DFT (r2SCAN) predicts that cubic NaBa₂OsO₆(1 0 0) in No. 225 (top layer a half-occupied layer of O, then 2 Ba) has a work function of 2.14 eV. TM predicts that tetragonal MoAl₄(1 0 0) in No. 87 (16.4 Å thick) has a work function of 4.60 eV. DFT (r2SCAN) gives tetragonal TaW(0 0 1) in No. 129 (top layer Ta, then W) a work function of 4.13 eV. r2SCAN+rVV10 gives orthorhombic NaIn₂S₃(0 1 0) in No. 71 a work function of 3.62 eV. DFT (r2SCAN) gives monoclinic CeCoGa(2 0 1̄) in No. 12 (top layer Ce, then Ga) a work function of 2.45 eV. HISS gives rhombohedral Au₂GeSb(112̄0) in No. 166 (5.9 Å thick) a work function of 4.85 eV. DFT (r2SCAN) predicts that cubic Cs₂TlMnCl₆(1 1 0) in No. 225 (14.9 Å thick) has a work function of 5.62 eV. DFT (r2SCAN) gives C40 TiSi₂(101̄1) a work function of 4.64 eV. Measurements on TiSi2 (Fddd) find a work function of 3.95 eV. DFT (r2SCAN) gives the (01-15) surface of ScFeCo2 in R-3m a work function of 3.78 eV. DFT (r2SCAN) predicts that rhombohedral Mn₃RhSe₆(011̄2) in No. 146 (top layer 2 Se, then MnRh) has a work function of 5.17 eV. DFT (r2SCAN) gives cubic TbCu₄Ag(1 0 0) in No. 216 (top layer 2 Cu, then Tb) a work function of 4.23 eV. DFT (r2SCAN) gives the (001) surface of La2Au4GeSi3 in P-4m2 (ending in half a plane of Au over La) a work function of 3.58 eV. DFT (r2SCAN) gives monoclinic Tm₄Ni₂InGe₄(2 0 1) in No. 12 (top layer Tm, then Ge) a work function of 3.29 eV. DFT (r2SCAN) gives the (11-21) surface of LaRh3Si2 in P6/mmm (ending in Rh over LaRh2Si2) a work function of 4.16 eV. DFT-PBEsol gives tetragonal Zr₄PtGa(1 0 0) in No. 97 (10.0 Å thick) a work function of 3.37 eV. DFT (r2SCAN) gives cubic ZrCo₄Zn(1 1 1) in No. 216 (top layer a half-occupied layer of Zn, then 3 Co) a work function of 4.46 eV. DFT (r2SCAN) gives tetragonal Ba₅Au₂In(0 0 1) in No. 140 (top layer 2 Ba, then BaAu₂) a work function of 2.43 eV. DFT (LDA) predicts that a (110) film of Ta2W (about 9 Å thick ({611} on the underlying cubic axes), with Mo for the outermost W) has a work function of 4.13 eV. DFT (r2SCAN) predicts that tetragonal YMnFeSi₂(1 0 0) in No. 119 (7.7 Å thick) (remark: doubtful) has a work function of 4.17 eV. DFT (r2SCAN) predicts that Hf₂AlC MAX phase(101̄0) (5.6 Å thick) has a work function of 4.31 eV. DFT (r2SCAN) gives tetragonal Ni₄Pt₅(1 0 0) in No. 139 a work function of 4.80 eV. DFT (r2SCAN) gives orthorhombic VO₂(0 2 1) in No. 61 (top layer 2 O, then 2 V) a work function of 5.62 eV. Experimentally, VO2 (P21/c) has a work function of 4.81 eV. DFT-PBEsol predicts that Al substituting for Hg in a sheet of HgI2 (1 in 8) (remark: doubtful) has a work function of 4.50 eV. DFT (r2SCAN) predicts that monoclinic Fe₈Co₂Ga(1 1 1̄) in No. 12 has a work function of 3.86 eV. DFT (r2SCAN) predicts that tetragonal Ba₁₁In₆O₃(0 0 1) in No. 140 (top layer 2 Ba, then Ba₃In₆) has a work function of 1.82 eV. DFT (r2SCAN) gives the (111) surface of Cu2ZnO4 in Fd-3m (ending in Zn over 3 O) a work function of 6.92 eV. DFT-PBEsol predicts that tetragonal Pt₃AuZn₂(1 1 0) in No. 123 (4.0 Å thick) has a work function of 5.24 eV. DFT (r2SCAN) gives the (121) surface of Pd4Au in I4/m a work function of 5.25 eV. DFT (r2SCAN) predicts that the (110) surface of Na4Au2O in I4/mmm has a work function of 2.08 eV. DFT (r2SCAN) gives tetragonal Ag₂CuGeS₄(1 0 1) in No. 82 (top layer a half-occupied layer of Ag, then S and Cu) a work function of 5.79 eV. DFT (r2SCAN) gives the (100) surface of WRu3 in Pm-3m (ending in WRu over 2 Ru) a work function of 4.93 eV. DFT (r2SCAN) predicts that orthorhombic NbV₂S(0 0 1) in No. 63 (top layer NbS, then V) has a work function of 3.40 eV.